r2SCAN run on CuRh2Te4 in Fd-3m, no. 227 finished: magnetic moment = 0.00 μB/formula unit
revTPSS run on Sr2Ag2Al in Fdd2, no. 43 finished: magnetic moment per formula unit = 0.00 μB
rVV10 run on Fe2CoGe in P4/mmm, no. 123 finished: net moment per formula unit = 5.16 μB
r2SCAN run on TiVAlN in P63mc, no. 186 finished: net moment = 0.00 μB per formula unit
optB86b-vdW run on RuI3 in C2/m, no. 12 (remark: another spin order may be lower) finished: net moment = 0.61 μB/formula unit
r2SCAN run on Na2Au3Tl2 in P6/mmm, no. 191 finished: net magnetic moment = 0.00 μB per formula unit
r2SCAN run on Cs4AsS5 in C2/m finished: net moment per formula unit = 0.00 μB
r2SCAN run on Na4Ba2O(PO4)2 in I4/mmm finished: net moment = 0.00 μB/formula unit
OFR2 run on Fe3N2 in I4/mmm (remark: another spin order may be lower) finished: net moment = 5.84 μB per formula unit
r2SCAN+U run on α-Cu3V2O8 finished: net magnetic moment = 0.00 μB per formula unit
r2SCAN+rVV10 run on MgSnO3 in R3c, no. 161 finished: total spin moment = 0.00 μB/formula unit
PBEsol run on PrAlO3 in Pm-3m, no. 221 (remark: other calculations of this phase find no net moment) finished: magnetic moment = 2.0 μB/formula unit
r2SCAN run on TlAlF4 in P4/mmm, no. 123 finished: net moment per formula unit = 0.00 μB
r2SCAN+rVV10 run on Cs5Ba4Nb4O16 in P-1, no. 2 finished: net magnetic moment = 0.00 μB/formula unit
r2SCAN+U+rVV10 run on Cs2KMnCl6 in I4/mmm, no. 139 (remark: the magnetic order is undecided) finished: net moment per formula unit = 4.0 μB
r2SCAN+D4 run on La2CI2 in P-3m1, no. 164 finished: magnetic moment per formula unit = 0.00 μB
r2SCAN+rVV10 run on Y2SnTe in P4/mmm, no. 123 finished: total spin moment = 0.00 μB per formula unit
r2SCAN+U run on ScMo2(BO3)3 in P-3c1, no. 165 finished: total spin moment per formula unit = 0.00 μB
LAK run on CdCoNiPb in F-43m, no. 216 (remark: another spin order may be lower) finished: magnetic moment = 1.81 μB per formula unit
r2SCAN run on SnF3 in I4/mmm finished: total magnetic moment = 0.00 μB per formula unit
r2SCAN+U run on LaMnRhO4 in P-1, no. 2 (remark: the magnetic order is undecided) finished: net moment = 3.82 μB/formula unit
r2SCAN run on α-quartz-type BeF2 finished: magnetic moment = 0.00 μB per formula unit
r2SCAN run on MnCo2Zn in R-3m, no. 166 (remark: not the ground state; doubtful) finished: total spin moment per formula unit = 0.00 μB
r2SCAN+rVV10 run on C10H14B2Cl4MnN2O4 in P-1 finished: net moment = 0.00 μB per formula unit
PBE+U run on V3Tl2O8 in P4bm, no. 100 finished: net moment per formula unit = 1.00 μB
r2SCAN+D4 run on C3H3N3Cl4 in C2, no. 5 finished: total spin moment per formula unit = 0.00 μB
PBEsol+SOC run on UAsTe in I4/mmm, no. 139 (remark: doubtful; other calculations of this phase find no net moment) finished: magnetic moment = 1.43 μB per formula unit
r2SCAN+D4 run on Hf2SiS6 in P-31m, no. 162 finished: magnetic moment per formula unit = 0.00 μB
r2SCAN+rVV10 run on GdSb12As10PTe36 in Cm, no. 8 (remark: the magnetic order is undecided) finished: total magnetic moment per formula unit = 7.00 μB
PBEsol run on MgBeMn4Se6 in P3m1 (remark: another spin order may be lower) finished: magnetic moment = 19.68 μB/formula unit
r2SCAN+U run on BaSm2CoO5 in Immm (remark: 4f moments left out) finished: magnetic moment = 0.00 μB/formula unit
r2SCAN run on Ni4PdCu4 in I4/mmm, no. 139 finished: net moment = 0.00 μB per formula unit